DFT results

When RhCoYSi<sub>2</sub> [I-4m2] is calculated with r2SCAN, the energy above hull is 21 meV/atom, the cohesive energy is 5.68 eV/atom, the states at Fermi level is 0.45 per eV per atom, the unenhanced Sommerfeld coefficient is 5.30 mJ/(mol K²) and the density is 6.62 g/cm³.
We ran r2SCAN on In<sub>6</sub>CuBa [P4/mmm] and found that its energy above hull is 26 meV/atom, its cohesive energy is 2.86 eV/atom, its states at Fermi level is 0.24 per eV per atom, its unenhanced Sommerfeld coefficient is 4.64 mJ/(mol K²) and its density is 6.98 g/cm³.
When Pd<sub>2</sub>MgCa<sub>2</sub> [Immm] is calculated with r2SCAN, the energy above hull is 0.0 meV/atom, the cohesive energy is 3.47 eV/atom, the states at Fermi level is 0.41 per eV per atom, the unenhanced Sommerfeld coefficient is 4.85 mJ/(mol K²) and the density is 4.65 g/cm³.
When ZrSnO4 [P2/c] is calculated with r²SCAN, harmonic, the ratio of the lowest phonon gap's upper edge to its lower (1 if there is no gap) by r2SCAN is 1, the zero-point energy by r2SCAN is 68.8 meV per atom, the vibrational entropy at 298 K by r2SCAN is 108.0 J/(mol K) and the harmonic heat capacity per volume at 298 K by r2SCAN is 2.559 MJ/(m³·K).
When YMg4Pt15 [P4/mmm] is calculated with r2SCAN, the energy above hull is 9 meV/atom, the cohesive energy is 5.51 eV/atom, the states at Fermi level is 0.91 per eV per atom, the unenhanced Sommerfeld coefficient is 43.2 mJ/(mol K²), the density is 16.59 g/cm³ and the formation energy with spin-orbit coupling is -0.672 eV/atom.
We ran r2SCAN on the CoZn<sub>13</sub> intermetallic and found that its volume change on forming from the elements is -2.44 %, its heat of formation is -65.9 kJ/mol, its energy above competing phases is -22 kJ/mol, its Young's modulus is 124 GPa, its bulk modulus is 103 GPa and its shear modulus is 47 GPa.
We ran r²SCAN+U on Sr2CoO2Cl2 [I4/mmm] and found that its vibrational entropy (50 K) is 16.1 J/(mol K), its vibrational entropy (100 K) is 62.3 J/(mol K), its vibrational entropy (200 K) is 145.6 J/(mol K), its vibrational entropy (298 K) is 205.1 J/(mol K), its vibrational entropy (600 K) is 320.6 J/(mol K) and its vibrational entropy (1000 K) is 408.1 J/(mol K).
We ran r²SCAN, quasi-harmonic to first order, at constant pressure, with the electrons' part, if any on GaBeBO<sub>4</sub> [I2<sub>1</sub>2<sub>1</sub>2<sub>1</sub>] and found that its heat capacity at constant pressure at 300 K by r2SCAN is 100.8 J/(mol K).
When chalcopyrite magnesium silicon arsenide (MgSiAs2) is calculated with PBEsol, the mean linear thermal expansion coefficient at 300 K is 2.856 10⁻⁶/K, the mean Grüneisen parameter at 300 K is 0.334, the heat capacity at constant pressure at 300 K is 89.12 J/(mol K) and the entropy at 298.15 K is 118.96 J/(mol K).
When Li<sub>4</sub>O<sub>3</sub>H<sub>3</sub>Cl [P2<sub>1</sub>/m] is calculated with r2SCAN, the isochoric heat capacity (50 K) is 23 J/(mol K), the isochoric heat capacity (100 K) is 63 J/(mol K), the isochoric heat capacity (200 K) is 135 J/(mol K), the isochoric heat capacity (298 K) is 179 J/(mol K), the isochoric heat capacity (600 K) is 228 J/(mol K) and the isochoric heat capacity (1000 K) is 244 J/(mol K).
When Pd<sub>3</sub>MnO<sub>8</sub> [R-3m] is calculated with r2SCAN, the isochoric heat capacity (50 K) is 20 J/(mol K), the isochoric heat capacity (100 K) is 59 J/(mol K), the isochoric heat capacity (200 K) is 149 J/(mol K), the isochoric heat capacity (298 K) is 210 J/(mol K), the isochoric heat capacity (600 K) is 272 J/(mol K) and the isochoric heat capacity (1000 K) is 289 J/(mol K).
We ran r2SCAN on SrGe<sub>2</sub>O<sub>5</sub> [P-1] and found that its vibrational entropy (50 K) is 8.0 J/(mol K), its vibrational entropy (100 K) is 32.8 J/(mol K), its vibrational entropy (200 K) is 92.0 J/(mol K), its vibrational entropy (298 K) is 144.8 J/(mol K), its vibrational entropy (600 K) is 261.6 J/(mol K) and its vibrational entropy (1000 K) is 358.4 J/(mol K).
When SnTmGe [Cmcm] is calculated with r2SCAN (remark: 4f levels left out), the energy above hull is 2 meV/atom, the states at Fermi level is 0.39 per eV per atom, the unenhanced Sommerfeld coefficient is 2.73 mJ/(mol K²), the density is 8.73 g/cm³ and the formation energy with spin-orbit coupling is -0.631 eV/atom.
When Au<sub>4</sub>Al with Pd substituted for 8 of the 16 Au atoms and Zn for 1 of the 4 Al atoms is calculated with r2SCAN, the volume change on forming from the elements is -2.10 %, the heat of formation is -0.402 eV/atom and the energy above competing phases is 0.048 eV/atom.
We ran r2SCAN on Mo<sub>5</sub>Ti [C2/m] and found that its energy above hull is 2 meV/atom, its cohesive energy is 5.59 eV/atom, its states at Fermi level is 0.53 per eV per atom, its unenhanced Sommerfeld coefficient is 7.50 mJ/(mol K²) and its density is 9.36 g/cm³.
We ran r2SCAN on GaPdNiSc [F-43m] and found that its energy above hull is 49 meV/atom, its cohesive energy is 4.59 eV/atom, its states at Fermi level is 0.52 per eV per atom, its unenhanced Sommerfeld coefficient is 4.92 mJ/(mol K²) and its density is 7.88 g/cm³.
We ran PBEsol+DMFT on MoHf<sub>3</sub>N<sub>4</sub> [I4/mmm] and found that its electronic heat capacity coefficient γ is 13.128 mJ/(mol K²).
When Zr2Co2Ir2ZnIn [P-4m2] is calculated with r2SCAN, the energy above hull is 65 meV/atom, the cohesive energy is 5.38 eV/atom, the states at Fermi level is 0.28 per eV per atom, the unenhanced Sommerfeld coefficient is 5.28 mJ/(mol K²), the density is 11.38 g/cm³ and the formation energy with spin-orbit coupling is -0.506 eV/atom.
When Al<sub>3</sub>Ga<sub>2</sub>Zn<sub>3</sub> [Immm] is calculated with r2SCAN, the energy above hull is 74 meV/atom, the cohesive energy is 2.54 eV/atom, the states at Fermi level is 0.31 per eV per atom, the unenhanced Sommerfeld coefficient is 5.84 mJ/(mol K²) and the density is 5.47 g/cm³.
We ran PBEsol+DMFT on Al<sub>2</sub>NiLu [Cmcm] and found that its electronic heat capacity coefficient γ is 3.928 mJ/(mol K²).
When glassy GaSnHfO<sub>x</sub> (Ga:Sn:Hf = 61:29:10) is calculated with r²SCAN+rVV10 (remark: a learned potential made the glass), the vibrational entropy at 300 K is 2.30 k_B per atom and the zero-point energy is 70.2 meV/atom.
We ran r2SCAN on BeMgSi<sub>2</sub>As<sub>4</sub> [I-4] and found that its mean linear thermal expansion coefficient at 300 K is 5.054 10⁻⁶/K, its mean Grüneisen parameter at 300 K is 0.668, its heat capacity at constant pressure at 300 K is 172.00 J/(mol K) and its entropy at 298.15 K is 204.80 J/(mol K).
When CrLi<sub>2</sub>Cl<sub>4</sub> [C2/m] is calculated with r²SCAN+U, the vibrational entropy (50 K) is 21.7 J/(mol K), the vibrational entropy (100 K) is 73.5 J/(mol K), the vibrational entropy (200 K) is 163.1 J/(mol K), the vibrational entropy (298 K) is 225.4 J/(mol K), the vibrational entropy (600 K) is 342.3 J/(mol K) and the vibrational entropy (1000 K) is 430.5 J/(mol K).
When SnGa<sub>2</sub>In [Pmmn] is calculated with r2SCAN, the energy above hull is 116 meV/atom, the cohesive energy is 2.72 eV/atom, the states at Fermi level is 0.44 per eV per atom, the unenhanced Sommerfeld coefficient is 4.12 mJ/(mol K²), the density is 6.75 g/cm³ and the formation energy with spin-orbit coupling is 0.117 eV/atom.